[r²SCAN] Co6 Ga6 Y1 (space group Immm, no. 71): B0 = 137 GPa